Sc5Pd4Zn in P4/mmm was studied in DFT (r2SCAN), where its incompressibility equals 111 GPa.
Within r2SCAN with HSE06 band edges, an AlW/Al$_{2}$O$_{3}$ stack (remark: a learned potential made the glass; doubtful) is found to have a p-SBH of 4.64 eV.
Within r2SCAN+rVV10, BaAs (barium arsenide) in P$\bar{6}$2m, No. 189 is found to have a frequency of the highest phonon mode of 248 cm^-1, a phonon band centre of 105 cm^-1, a Debye temp. (from avg. phonon frequency) of 202 K, a largest gap in the phonon spectrum of 38 cm^-1, a vibrational zero-point energy of 19.6 meV/atom and a specific heat capacity at constant volume c$_{V}$ (T = 298 K) of 0.229 kJ/(kg K).
Zn$_{3}$WO$_{5}$ (zinc tungsten oxide) in P1, No. 1 was studied in DFT (r2SCAN), where its crystallographic density D$_{x}$ equals 7.05 g cm⁻³, its energy above the convex hull of competing phases equals 75 meV/atom and its cohesive energy per atom equals 4.68 eV/atom.
Within DFT (r2SCAN), Ac$_{2}$(CN$_{2}$)NCl in Cmmm, No. 65 is found to have a volume of 20.1 Å³ per atom.
Within DFT (r2SCAN), a neutral Ge-site vacancy in Ti$_{4}$Cr$_{2}$Ge$_{5}$ (titanium chromium germanide) in Ibam, No. 72 (under Ge-rich conditions, 8j site with fractional coordinates 0.1, 0.57, 0) is found to have an energy of formation of 1.97 eV.
AgNb$_{2}$Se$_{4}$ (silver niobium selenide) in P3m1, No. 156 was studied in r2SCAN+rVV10, where its real part of the dielectric constant at a wavelength of 633 nm equals 13 and its imaginary part of the dielectric function at 633 nm equals 3.6.
Within DFT (r2SCAN), the (010) surface of Ca2NdNbO6 in Pc is found to have a surface energy γ of 1.08 J/m^2.
Within rigid-ion Morse (force field), ZrSnSi$_{2}$O$_{8}$ in I$\bar{4}$, No. 82 (biaxially strained by -1.5% in the (001) plane) is found to have a strain energy per atom of 8.260 meV/atom and a half-trace of the in-plane stress tensor (compression negative) of -9.033 GPa.
usovite-type Ba$_{2}$CaCuFe$_{2}$F$_{14}$ was studied in r2SCAN+U shifted to the HSE06 gap, where its absorption threshold for vertical transitions at α = 1 μm⁻¹ equals 6.52 eV, its calculated absorption onset energy minus bandgap equals 1.83 eV, its absorption threshold for vertical transitions at α = 10 μm⁻¹ equals 6.60 eV, its direct contribution to the absorption coefficient at 589 nm equals 0.00 per μm and its theoretical maximum power conversion efficiency of a 0.5 μm thick solar cell from direct absorption equals 0.0 %.
Within r2SCAN+rVV10, Cs$_{3}$In$_{2}$Cl$_{7}$ (cesium indium chloride) in I4/mmm, No. 139 is found to have a volume of 33.2 Å³ per atom.
An As-for-O substitution in baddeleyite-type HfO$_{2}$ (atomic position 4e: 0.43, 0.17, 0.66) was studied in r2SCAN with HSE06 band edges (remark: further charges may be stable), where its zero-phonon line energy E$_{ZPL}$ for capture of a hole by the defect with charge -1 equals 3.42 eV, its average phonon energy for hole capture in charge state -1 equals 54 meV and its E$_{em}$ (radiative h⁺ capture, initial charge -1) equals 2.43 eV.
Within HSE06+SOC, holes in TaO(PO4) in Pnma is found to have an absolute Seebeck coefficient S(T = 300 K) at doping level N = 1e+18 cm⁻³ of 703 uV/K, an absolute Seebeck coefficient S(T = 300 K) at doping level N = 1e+19 cm⁻³ of 504 uV/K, an absolute Seebeck coefficient S(T = 300 K) at doping level N = 1e+20 cm⁻³ of 306 uV/K and an absolute Seebeck coefficient S(T = 300 K) at doping level N = 1e+21 cm⁻³ of 108 uV/K.
Mobile holes (h⁺) in LaInO$_{3}$ (lanthanum indium oxide) in Imma, No. 74 was studied in r2SCAN+SOC, where its absolute Seebeck coefficient S(T = 600 K) at doping level N = 1e+18 cm⁻³ equals 728 uV/K, its absolute Seebeck coefficient S(T = 600 K) at doping level N = 1e+19 cm⁻³ equals 530 uV/K, its absolute Seebeck coefficient S(T = 600 K) at doping level N = 1e+20 cm⁻³ equals 335 uV/K and its absolute Seebeck coefficient S(T = 600 K) at doping level N = 1e+21 cm⁻³ equals 166 uV/K.
Within DFT (r2SCAN), Rb$_{2}$Pt$_{3}$ZrS$_{6}$ (rubidium platinum zirconium sulfide) in Fmmm, No. 69 is found to have a calculated min. direct gap of 1.40 eV and a calculated band gap including spin-orbit coupling of 1.13 eV.
Within DFT (r2SCAN), the Mössbauer signal from 121Sb nuclei in Ag$_{2}$CuSb (silver copper antimonide) in P4/mmm, No. 123 is found to have an isomeric shift of Sb referred to InSb of -0.86 mm/s, a Sb quadrupole coupling constant of -1.58 mm/s, a principal EFG component V$_{zz}$ at the Sb site of 3.60 ×10²¹ V/m² and an EFG asymmetry parameter η at the Sb site of 0.00.